DFT results

Ca₄PdPt₂ (R3̄m, No. 166); DFT-r2SCAN; d_NN(Ca–Pt): 2.99 Å; d_NN(Ca–Pd): 3.01 Å
RbBaRhF₆ (F4̄3m, No. 216); DFT-r2SCAN; d_NN(Rh–F): 1.97 Å; d_NN(Ba–F): 2.92 Å; d_NN(Rb–F): 2.92 Å
LiH2SeI (Pmma); r2SCAN+rVV10; d_NN(H–Se): 1.48 Å; d_NN(Li–Se): 2.74 Å; d_NN(H–I): 2.77 Å
K₄MgCl₆ (R3̄c, No. 167); r2SCAN+rVV10; d_NN(Mg–Cl): 2.53 Å; d_NN(K–Cl): 3.03 Å
ZrMnSn (P6₃/mmc, No. 194); DFT-r2SCAN; d_NN(Mn–Sn): 2.71 Å; NN Zr–Zr separation: 3.07 Å
Hg₂CdTe₂Se (Cmc2₁, No. 36); r2SCAN+rVV10; d_NN(Cd–Se): 2.64 Å; d_NN(Hg–Se): 2.68 Å; d_NN(Hg–Te): 2.81 Å
In₈GaSn₅ (I4̄, No. 82); DFT-r2SCAN; d_NN(In–Ga): 2.96 Å; d_NN(In–Sn): 3.04 Å
ZrMoGe (Pnma, No. 62); DFT-r2SCAN; d_NN(Mo–Ge): 2.58 Å; d_NN(Zr–Ge): 2.77 Å
rock-salt LaP (Fm-3m); r2SCAN+rVV10; d_NN(La–P): 3.03 Å
BaSr4Pd (C2/c); DFT-r2SCAN; d_NN(Sr–Pd): 3.04 Å; d_NN(Ba–Sr): 4.34 Å
CrIr₃ (Pmmn, No. 59); DFT-r2SCAN; d_NN(Cr–Ir): 2.66 Å; NN Ir–Ir separation: 2.66 Å
Zr3TiCu2 (P4mm); DFT-r2SCAN; d_NN(Ti–Cu): 2.63 Å; d_NN(Zr–Cu): 2.85 Å
LiBa₂ReN₄ (P2₁/m, No. 11); DFT-r2SCAN; d_NN(Re–N): 1.80 Å; d_NN(Li–N): 1.94 Å; d_NN(Ba–N): 2.78 Å
Mg₆Ag₅Al (Immm, No. 71); DFT-r2SCAN; d_NN(Mg–Ag): 2.83 Å; d_NN(Mg–Al): 2.90 Å
Y₅Ni₂Al (I4/mcm, No. 140); DFT-r2SCAN; NN Ni–Ni separation: 2.69 Å; d_NN(Y–Ni): 2.86 Å; d_NN(Y–Al): 3.23 Å
Ba4P2O (I4mm); r2SCAN+rVV10; d_NN(Ba–O): 2.55 Å; d_NN(Ba–P): 3.10 Å
IrIn₆ (P4/mmm, No. 123); DFT-r2SCAN; d_NN(Ir–In): 2.76 Å; NN In–In separation: 3.10 Å
LaIr₂SnP (P4/nmm, No. 129); DFT-r2SCAN; d_NN(Ir–P): 2.40 Å; d_NN(Ir–Sn): 2.63 Å; d_NN(La–P): 3.17 Å
Sr₄TiOsO₈ (Cmmm, No. 65); DFT-r2SCAN; d_NN(Ti–O): 1.94 Å; d_NN(Os–O): 1.99 Å; d_NN(Sr–O): 2.45 Å
Pd3Cu4Au (P4/mmm); DFT-r2SCAN; d_NN(Pd–Cu): 2.58 Å; d_NN(Cu–Au): 2.65 Å
calcium magnesium silicide (F4̄3m, No. 216); DFT-r2SCAN; d_NN(Ca–Si): 2.92 Å; d_NN(Mg–Si): 2.92 Å
RbOsHBr₆ (P1, No. 1); r2SCAN+rVV10; d_NN(H–Br): 1.64 Å; d_NN(Os–Br): 2.45 Å; d_NN(Rb–Br): 3.46 Å
Ru2PdPt3 (P4/mmm); DFT-r2SCAN; d_NN(Ru–Pt): 2.69 Å; NN Pd–Pd separation: 2.73 Å; NN Pt–Pt separation: 2.73 Å
C₄H₄O₂N₂ (P1̄, No. 2); r2SCAN+rVV10; d_NN(H–O): 1.02 Å; d_NN(H–N): 1.03 Å; d_NN(C–H): 1.08 Å; d_NN(C–O): 1.26 Å; d_NN(C–N): 1.31 Å
K₃Pr₃ZrS₈ (R3̄m, No. 166); r2SCAN+rVV10; d_NN(Zr–S): 2.61 Å; d_NN(Pr–S): 2.84 Å; d_NN(K–S): 3.17 Å
Eu₂Mg₃H₁₀ (C2/m, No. 12); DFT-r2SCAN; d_NN(Mg–H): 1.85 Å; d_NN(Eu–H): 2.42 Å
RhCu₅Au₂ (I4/mmm, No. 139); DFT-r2SCAN; NN Cu–Cu separation: 2.54 Å; d_NN(Rh–Cu): 2.54 Å; d_NN(Cu–Au): 2.69 Å
C₁₃H₁₃Cl₂CuN₃OS (P1̄, No. 2); r2SCAN+rVV10; d_NN(N–H): 1.02 Å; d_NN(H–C): 1.08 Å; d_NN(C–O): 1.25 Å; d_NN(N–C): 1.34 Å; NN C–C separation: 1.38 Å; d_NN(C–S): 1.77 Å
BaSrTeS (R3m, No. 160); r2SCAN+rVV10; d_NN(Sr–S): 3.12 Å; d_NN(Ba–S): 3.21 Å; d_NN(Sr–Te): 3.30 Å
C15H16O4S (P-1); r2SCAN+rVV10; d_NN(C–H): 1.08 Å; d_NN(C–O): 1.35 Å; NN C–C separation: 1.38 Å; d_NN(O–S): 1.43 Å
Ag₂PbMnF₈ (P2/m, No. 10); r2SCAN+U; d_NN(Mn–F): 1.81 Å; d_NN(Ag–F): 2.36 Å; d_NN(Pb–F): 2.47 Å
La₆Cu₂C (P2₁/c, No. 14); DFT-r2SCAN; d_NN(La–C): 2.58 Å; d_NN(La–Cu): 2.96 Å